{"compound": "SrV2O6 (strontium metavanadate)", "space_group": "Pnma", "system": "(010) slab, SrV2O6-terminated, with SrV2O6 beneath, from the bulk band edges", "method": "r2SCAN meta-GGA", "surface IP [eV]": 7.2}